Formula & Symmetry & System & Method & Remark & Result & experiment \\
\hline
Te-Sb glass (19 at.% Sb, balance Te) & - & - & r2SCAN with HSE06's shift & a learned potential made the glass & n at 1550 nm 5.089 & - \\
KAgHgSe2 & C2/m & - & r2SCAN + spin-orbit coupling & - & valence-band spin splitting 0.00 meV; coefficient α of the SOC-induced valence-band spin splitting 0.00 eV Å; spin splitting of the conduction band 0.00 meV; spin-splitting strength α in the conduction band 0.00 eV Å & - \\
rhombohedral Pd3Te4 & R-3m, no. 166 & - & r2SCAN+rVV10 & - & palladium 4d density of states at the Fermi energy per eV per palladium atom 0.22; tellurium 5s density of states at the Fermi energy per eV per tellurium atom 0.024; tellurium 5p density of states at the Fermi energy per eV per tellurium atom 0.43 & - \\
cubic HgTh2Te (321) surface & Fm-3m, no. 225 & - & r2SCAN+rVV10 & - & work function φ 3.45 eV & - \\
tetragonal Ca2ZnN2(001) covered by hexagonal BN(0001), fit 2 & - & - & r2SCAN+rVV10 & - & work of interfacial separation 0.381 J m⁻²; shortest interatomic distance across the interface 2.93 Å; interface dipole -0.0622 eV & - \\
Rb3TlCe3Se8 & R-3m & - & r2SCAN+rVV10 & - & electronic density of states at the Fermi level N(E_F) 1.10 per eV per atom & - \\
monoclinic Na6Si2O7 & P2/c, no. 13 & - & DFT (r2SCAN) & - & shortest Na–neighbor distance in the first coordination shell 2.220 Å; largest Na–ligand distance in the first coordination shell 2.515 Å & - \\
rhombohedral Sc2CBi & R-3m, no. 166 & - & DFT (r2SCAN) & - & resistivity–mean free path product along the worst axis 141 ×10⁻¹⁶ Ω m² & - \\
rock-salt PbTe & - & - & r2SCAN+rVV10 & - & ρ 8.13 g cm⁻³; atomization energy per atom 3.29 eV per atom & density 8.16 g/cm³ (given as specific gravity), cohesive energy 465 kJ/mol (heats of formation) \\
tetragonal WSrBa2O6 (101) surface & I4/m, no. 87 & terminated by a half layer of Sr over O, from the bulk band edges & hybrid DFT (HSE06) & - & surface electron affinity -0.47 eV & - \\
monoclinic ZnC2H6 & P21/c, no. 14 & - & r2SCAN+rVV10 shifted to the HSE06 gap & - & refractive index at 589 nm in a direction 22° from the a axis 1.68; real part of the refractive index for E ∥ b at 589 nm 1.76; refractive index n for 589 nm light polarised at 11° to the c axis 1.77 & - \\
hexagonal Ba3BO3P & P63/mmc, no. 194 & P-on-B antisite defect, in the growth that favours it most & r2SCAN with HSE06 band edges & further charges may be stable & formation energy at the VBM for charge state +1 1.08 eV; formation energy at the VBM for charge state 0 0.71 eV & - \\